Calculated properties

## LiInGe2O6 (space group C2/c)
DFT (r2SCAN) results
unit-cell volume: 484.0 Å³
number of atoms in the cell: 40

## Pd2PtTeS5 (space group Cm)
rVV10 results
unit-cell volume: 361.4 Å³
number of atoms in the cell: 18
volume per atom: 20.08 Å³

## Fe6Co2NiPd3 (space group C2/m)
DFT (PBEsol) results
unit-cell volume: 289.7 Å³
number of atoms in the cell: 24

## CdZn4S5 (space group R3m)
SevenNet-l3i5 (machine-learned potential) results
unit-cell volume (hexagonal axes): 640.7 Å³
number of formula units Z: 3

## HfZrO4 (space group P-4m2)
SevenNet-0+D3(BJ) (machine-learned potential) results
unit-cell volume: 67.40 Å³
number of atoms in the cell: 6
volume per atom: 11.23 Å³

## hexagonal InGaO3 (space group P63/mmc)
DFT (r2SCAN) results
unit-cell volume (Z = 2): 115.0 Å³

## ScAgAl (space group Amm2)
DFT (r2SCAN) results
unit-cell volume: 112.8 Å³
number of formula units Z: 2
volume per atom: 18.80 Å³

## WTaSTe3 (space group Pm)
DFT (PBE) results
remark: doubtful: it relaxed to a cell whose proportions differ from the given one's by over 8%
unit-cell volume: 328.6 Å³
number of formula units Z: 2
volume per atom: 27.38 Å³

## RbYIn2F6 (space group R3)
DFT (PBEsol) results
unit-cell volume (hexagonal axes): 635.3 Å³
number of atoms in the cell: 30

## Ga2AlP3 (space group Cm)
PET-OMat-S (machine-learned potential) results
unit-cell volume: 500.9 Å³
number of formula units Z: 4

## NbMoFe4 (space group F-43m)
DFT (r2SCAN) results
unit-cell volume: 319.9 Å³
number of formula units Z: 4

## BaTa2O6 (space group P4/mmm)
DFT (r2SCAN) results
unit-cell volume: 127.3 Å³
number of formula units Z: 1